Computed values

At the r2SCAN+rVV10 level, Sc5BiSb4 in Immm shows a bare intraband plasma frequency ħω_p of 2.68 eV, a lowest-energy plasmon of 15.61 eV, a solar absorptance of an opaque sample of 55 %, a daylight transmittance of a 10 nm film of 28 %, a width of the hyperbolic region of 0.00 eV and an average interband contribution to Im(ε) in the 800–2500 nm range of 12.